Within PET-MAD-S 1.6 (machine-learned potential), Ge4 Se2 Sn1 Te3 in No. 8 is found to have a conventional cell volume of 547.6 Å³ and a number of formula units Z of 2. Within DFT (r2SCAN), KAsTe in R-3m is found to have a unit cell volume (hexagonal axes, Z = 18) of 2034 Å³ and a volume per atom of 37.67 Å³. Within hybrid DFT (HSE06), Cu1 Li2 Sb1 in No. 216 is found to have a unit cell volume of 252.6 Å³ and a number of atoms in the cell of 16. Ag1 Cl6 Cs2 Rh1 in No. 225 was studied in hybrid DFT (HSE06), where its unit cell volume equals 1083 Å³ and its number of formula units Z equals 4. Within DFT (r2SCAN), AgCuZnSiSe4 in I-4 is found to have a unit cell volume (Z = 2) of 362.0 Å³. Ge1 Pd6 Si2 in No. 189 was studied in MACE-MPA-0 (machine-learned potential), where its unit-cell volume (9 atoms) equals 133.5 Å³. Re1 S1 Se1 in No. 164 was studied in r²SCAN+rVV10, where its unit cell volume (Z = 2) equals 112.1 Å³. Within MACE-MPA-0+D3(BJ) (machine-learned potential), Ge1 Hf1 O8 Zr2 in No. 21 is found to have a unit cell volume (24 atoms) of 324.6 Å³ and a volume per atom of 13.52 Å³.